Simulation summary

## TaPt2Ni (I-4m2)
PET-OMat-S (machine-learned potential) results
min. optical phonon freq. at Γ (imag. as negative): 117.7 1/cm

## YHfNi2 (P4/mmm)
r2SCAN meta-GGA results
Fermi-level DOS including spin-orbit effects: 0.86 per eV per atom
cohesive energy per atom with spin-orbit coupling (SOC): 5.20 eV/atom